1. Eu3BiV4O16 in C222: DFT (r2SCAN) CBM effective mass 32.00 m_0
2. Al2O3 in R3m: DFT (r2SCAN) CBM effective mass 0.39 m_0
3. RuHBr4 in C2/c: r2SCAN+rVV10 CBM effective mass 21.00 m_0
4. MgDyKBr6 in P-31c, no. 163: r2SCAN+rVV10 CBM effective mass 2.20 m_0
5. PtCs3O4 in I4/mmm, no. 139: DFT (r2SCAN) CBM effective mass 5.50 m_0
6. IrKS2 in P3m1, no. 156: TASK CBM effective mass 0.56 m_0
7. C11H8Cl4N3ORe in P-1, no. 2: r2SCAN+rVV10 CBM effective mass 6.30 m_0
8. NaPaP2 in R-3m: DFT (r2SCAN) CBM effective mass 3.60 m_0